Computed values

compound, space group, functional, hole density of states mass [m_e], effective density of valence states at 300 K [per cm³], distance to the next valence band [eV]
Er2Te5O13, #2, r2SCAN+rVV10, 3.5, 1.7e+20, 0.10